crystal & space group & theory & remark & result \\
\hline
MnRh$_{2}$Ga & Fm$\bar{3}$m & WC & other calculations of this phase find no net moment & net magnetic moment per formula unit 4.10 μB \\
VWCrMn & F$\bar{4}$3m & r²SCAN & - & net moment per formula unit 0.29 μB \\
CaFe2Se4 & C2/c & r²SCAN & - & net moment per formula unit 0.00 μB \\
CoPtH & P4/mmm & r²SCAN & - & total magnetic moment 0.00 μB/formula unit \\
TiCo & Pm-3m & LDA (VWN) & - & magnetic moment 0.00 μB per formula unit \\
Ti$_{5}$Mn$_{4}$Cu & P4/mmm & r²SCAN & - & net moment 0.00 μB/formula unit \\
α-LiAlO2 & R-3m & HSE & - & total magnetic moment 0.00 μB per formula unit \\
LaBiRuAlO$_{6}$ & R3 & TPSS & another spin order may be lower & net magnetic moment 1.0 μB/formula unit \\